Simulation summary

Within r²SCAN+rVV10, P-4m2 InGaAs2(001) [zincblende (100)] on P4/nmm CaHCl(001) is found to have a work of separation of 0.18 J/m², a shortest distance across of 3.32 Å and an interface dipole of 0.17 eV.
Pm-3m Fe4N(111) on P63/mmc WS2(0001) was studied in r²SCAN+rVV10 (remark: this method failed a lab check: work of separation), where its work of separation equals 1.28 J/m².
an In (101) [I4/mmm]/NdZn (111) [Pm-3m] stack was studied in r²SCAN+rVV10, where its work of separation equals 2.17 J/m², its shortest distance across equals 3.00 Å and its contact potential equals 1.44 eV.
P-3m1 Sb2Te(0001) on R-3 CaPtF6(01-12) was studied in r²SCAN+rVV10 (remark: this method failed a lab check: work of separation), where its work of separation equals 0.18 J/m².
Within r²SCAN+rVV10, a Mo2B (211) [I4/mcm]/Ru (0001) [P6_3/mmc] stack is found to have a work of separation of 5.54 J/m², a shortest distance across of 2.15 Å and a contact potential of -0.432 eV.
a CdSe (100) [F-43m]/LiI (100) [Fm-3m] stack was studied in r²SCAN+rVV10, where its work of separation equals 0.506 J/m², its shortest distance across equals 2.69 Å and its interface dipole equals 0.228 eV.
Within r²SCAN+rVV10, an Ag3PS4 (010) [Pmn2_1]/La3TaO7 (110) [Cmcm] stack is found to have a work of separation of 0.87 J/m², a shortest distance across of 2.11 Å and an interface dipole of 2.01 eV.
Within r²SCAN+rVV10, a FeCo (110) [Pm-3m]/LaGaO3 (001) [Pnma] stack, lattice match 2 (remark: this method failed a lab check: work of separation) is found to have a work of separation of 1.77 J/m².